DFT results

At the r²SCAN level, AgF<sub>2</sub>H (space group R-3m, No. 166) shows a volume of the unit cell (hexagonal axes) of 166.7 Å³ and a number of formula units Z of 3.